compound  space group  method  volume [Å³ per atom]
Ca3Au8Bi  R3m  r2SCAN  21.3